When ZnTaN2 (#160) is calculated with r²SCAN, the net spin moment is 0.00 μB per atom.

When a neutral vacancy on the Mg sublattice in MgZn2-type BaMg2 (Wyckoff site 6h, x = 0.84, y = 0.68, z = 0.25, magnesium-rich growth) is calculated with r²SCAN, the formation energy E_f is 0.87 eV.

We ran PBE0-1/3 on Sc2AlN3 (#139) (uniaxial [001] strain of +2.25%) and found that its calculated direct band gap is 2.892 eV.

We ran rev-vdW-DF2 on YHf2N3 (#164) and found that its electronic density of states near the Fermi level (within about 0.2 eV) is 0.249 states/eV per atom.